Simulation summary

InGaS2 in I4/mcm, at 300 K / r²SCAN / median v_g of heat-carrying phonons along the direction of lowest κ 1.5 km/s / τ_median of heat carriers along the axis of smallest κ 9.9 ps
CaHI (calcium hydride iodide) in P4/nmm, 300 K / r2SCAN+rVV10 / median v_g of heat-carrying phonons along the direction of lowest κ 0.95 km/s / τ_median of heat carriers along the axis of smallest κ 23 ps
BiAlO₃ in Pcca, 300 K / r²SCAN / median v_g of heat-carrying phonons along the direction of lowest κ 1.5 km/s / τ_median of heat carriers along the axis of smallest κ 19 ps
ordered Sc₂Se₀.₅S₂.₅ in C2/m, 300 K / r²SCAN / v_median of heat carriers along the axis of largest κ 2.2 km/s / median lifetime of heat-carrying phonons along the direction of highest thermal conductivity 7.8 ps